DFT results

We ran PET-OMat-S+D3(BJ) (machine-learned potential) on trigonal Hg3Zn3S4Se2 in P3m1 (under uniaxial strain of -1.5% in the [11-20] direction) and found that its energy relative to the unstrained cell is 0.886 meV/atom and its uniaxial stress, positive in tension is -0.796 GPa.
When CaF2 in Fm-3m (+3.38% shear strain between [110] and [001]) is calculated with vdW-DF3-opt1, the energy relative to the unstrained cell is 1.615 meV/atom and the shear stress is 1.155 GPa.
When ilmenite CdSnO3 in R-3 (+1.5% uniaxial strain along [11-20], other dimensions held) is calculated with DFT (PBEsol), the energy relative to the unstrained cell is 2.323 meV/atom and the uniaxial stress, positive in tension is 3.789 GPa.
We ran PET-OMat-S (machine-learned potential) on tetragonal MgCd2HgS4 in I-42m (biaxial ε∥ = +1%, (001) plane) and found that its energy relative to the unstrained cell is 0.760 meV/atom and its mean in-plane stress, positive in tension is 0.472 GPa.